Computed values

Ag3Rh (space group Pm-3m) by DFT (PBEsol) -> D_calc 11.22 g/cc, mean distance to the closest neighbouring atom 2.815 Å, lattice parameter a 3.981 Å, mean bond length at the Rh site for 12-fold coordination 2.815 Å, mean bond length at the Ag site for 12-fold coordination 2.815 Å
Sb2Te3 (space group R-3m), nanosheet, 3-layer slab by MACE-MPA-0+D3(BJ) (machine-learned potential) -> energy of cleavage 0.51 J m⁻²